Computed values

Compound & Symmetry & System & Method & Result \\
\hline
monoclinic Rh$_2$AuAl$_8$ & C2/m & - & DFT-r2SCAN & elastic constant (C44) 54.0 GPa; elastic constant (C55) 66.4 GPa; elastic constant (C66) 45.3 GPa; elastic constant (C15) 2.3 GPa; elastic constant (C25) -4.9 GPa; elastic constant (C35) -1.9 GPa \\
Cr3Si-type Mo$_3$Al & - & - & DFT-r2SCAN & resistivity at 300 K of a square wire 8 nm wide in r2SCAN, with any correction for spin-orbit coupling 44.9 μΩ cm; Drude lifetime of the electrons at 300 K 13.0 fs; phonon-limited resistivity at 77 K by Ziman's formula in r2SCAN, with any correction for spin-orbit coupling 2.16 μΩ cm; plasma energy in r2SCAN 4.20 eV; rise of the phonon-limited resistivity with temperature at 300 K in r2SCAN, with any correction for spin-orbit coupling 0.387 % per K; ratio of the highest to the lowest resistivity by direction in r2SCAN, with any correction for spin-orbit coupling 1.00 \\
monoclinic SrMnF$_5$ & C2/c & - & r2SCAN + spin-orbit coupling & orbital moments (spins along [−0.01 0 1], Mn) -0.027 μB; orbital moments (spins along b, Mn) -0.011 μB \\
Fm-3m K2PtCl6(111) on P63/mmc MoSe2(0001) & - & - & r2SCAN+rVV10 & work of separation 0.297 J/m²; shortest distance across 3.66 Å; interface dipole -0.0629 eV \\
CoAuBi3 & P21/m & - & DFT-PBEsol & computed band gap 0.00 eV \\
GaSbO4 & Cmmm & at 600 K & DFT-r2SCAN & median free path (heat carriers) 23 nm; median speed (heat carriers) 4.0 km/s; median lifetime (heat carriers) 5.3 ps \\
beta-aluminium fluoride & - & aluminum 2p3/2 core state & DFT-HSE06 & binding energy from the valence band top 70.61 eV \\
orthorhombic Sr$_2$MgIrGa$_2$ & Ibam & - & DFT-r2SCAN & interband ε2 (0.5 eV) 53; interband ε2 (0.75 eV) 34; interband ε2 (1 eV) 22; interband ε2 (1.25 eV) 16; interband ε2 (1.5 eV) 17; interband ε2 (2 eV) 17 \\
α-stannous oxide & - & N at the O position complexed with K at the Sn position & DFT-r2SCAN & lowest energy found relative to the nearest pair (charge -2, 4.24 Å apart) -0.67 eV; lowest energy found relative to the nearest pair (charge -2, 4.41 Å apart) -0.48 eV \\
tetragonal Ca$_2$AgSn & P4/mmm & - & DFT-r2SCAN & bulk modulus 43 GPa \\
HgI2 & Cmc21 & at 2 GPa & rVV10 & lowest optical phonon at the zone centre (negative if imaginary) 15.06 cm⁻¹ \\
triclinic SrCu(HF$_2$)F$_4$ & P-1 & - & r2SCAN + spin-orbit coupling & valence spin splitting 0.00 meV; valence spin splitting coefficient α 0.00 eV Å; conduction spin splitting 0.00 meV; conduction spin splitting coefficient α 0.00 eV Å \\